Simulation summary

CoPt2Mn [No. 139]; PBEsol (remark: not the ground state); magnetization M 1.3 μB/atom
CaSb4Te7 [No. 164]; r2SCAN+rVV10; magnetization M 0.0 μB/atom
InAl2Co4Mn [No. 47]; r2SCAN+rVV10 (remark: doubtful); magnetization M 0.6 μB/atom
Pt10WMn [No. 12]; r2SCAN (remark: not the ground state); magnetization M 0.4 μB/atom
RuNiTa2 [No. 63]; r2SCAN (remark: the magnetic order is undecided); magnetization M 0.1 μB/atom
Al4MnC2 [No. 12]; r2SCAN; magnetization M 0.0 μB/atom
TaNb5WBi [Pmm2]; r2SCAN; magnetization M 0.0 μB/atom
CoCa3O [No. 221]; r2SCAN+SOC (remark: doubtful); magnetization M 0.2 μB/atom